At the r²SCAN level, B2 ZrCo [Pm-3m] (transition: Curie) shows a magnetic disordering energy of 95 meV per spin, a proportion of spin magnitude preserved under magnetic disorder of 100 % and a change in pressure from ordered to disordered local moments of -0.6 GPa.